First-principles data

Formula; Symmetry; Theory; Result
tetragonal AlRu2Ti; P4/mmm; PET-OMat-S (machine-learned potential); unit cell volume (Z = 1) 56.45 Å³
rhombohedral In2NTe; R-3m; PET-OMat-S (machine-learned potential); unit cell volume (hexagonal axes, 12 atoms) 251.4 Å³
orthorhombic Ca2O4Pt; Cmmm; DFT (r2SCAN); "unit cell volume 203.5 Å³; number of formula units Z 2; volume per atom 14.54 Å³"
Sc3MgPd2; P4/mmm; DFT (r2SCAN); "unit cell volume 117.3 Å³; number of atoms in the cell 6"